Simulation summary

Zr4Ni7Ge6 (Im-3m) by r2SCAN -> nearest-neighbour bond length d(Ni–Ge) 2.45 Å, nearest-neighbour bond length d(Zr–Ni) 2.79 Å
SrLa2MgRu (P4/mmm) by r2SCAN -> nearest-neighbour bond length d(La–Ru) 2.72 Å, nearest-neighbour bond length d(Mg–Ru) 2.81 Å, nearest-neighbour bond length d(Sr–Mg) 3.84 Å